Formula; Symmetry; Theory; Remark; Result
Si2CGe; P-4m2, No. 115; MACE-MPA-0 (machine-learned potential); doubtful: it relaxed to a cell whose proportions differ from the given one's by over 8%; "volume of the unit cell 59.43 Å³; number of atoms in the cell 4; volume per atom 14.86 Å³"
EuAg2InS4; I-42m, No. 121; r2SCAN; -; "cell volume V (Z = 2) 360.3 Å³; volume per atom 22.52 Å³"
tetragonal TlSe; -; PBEsol; -; "cell volume 441.3 Å³; number of atoms in the cell 16"
ZrMoN2; P-3m1, No. 164; SevenNet-l3i5 (machine-learned potential); -; unit cell volume (4 atoms) 45.65 Å³
Mg2In5Bi; Pbam, No. 55; PET-MAD-S 1.6 (machine-learned potential); -; "volume of the conventional unit cell 402.2 Å³; number of atoms in the cell 16"
simple cubic Bi; -; LDA; -; conventional cell volume (1 atom) 32.63 Å³
ZnAg; R-3m; r2SCAN+D3(BJ)-ATM+SOC; -; "unit-cell volume (hexagonal axes, 6 atoms) 93.23 Å³; volume per atom 15.54 Å³"
TiMo2NbC2; Pm, No. 6; PBEsol; -; "unit-cell volume 76.07 Å³; number of formula units Z 1"
LaRh6Ge4; P-6m2, No. 187; r2SCAN; -; "unit cell volume 173.1 Å³; number of formula units Z 1"
SrMg3SnN4; Cm, No. 8; r2SCAN+rVV10; -; unit-cell volume (18 atoms) 252.2 Å³
Heusler ZrNi2Ga; Fm-3m; r2SCAN+SOC; -; cell volume (16 atoms) 222.9 Å³
SnPbGe2; Pmn21; SevenNet-l3i5 (machine-learned potential); -; unit cell volume (Z = 2) 249.7 Å³
MoCu4; I4/mmm, No. 139; PBEsol; -; "unit cell volume 121.4 Å³; number of atoms in the cell 10"
In2Ga4AlP7; R3m; PBEsol; -; "cell volume V (hexagonal axes) 907.3 Å³; number of formula units Z 3; volume per atom 21.60 Å³"
GaAlBr4; Pnna, No. 52; r2SCAN+rVV10; -; volume of the conventional unit cell (24 atoms) 735.6 Å³
HfZr2Al; P4/mmm; HSE06; -; unit-cell volume (Z = 1) 82.98 Å³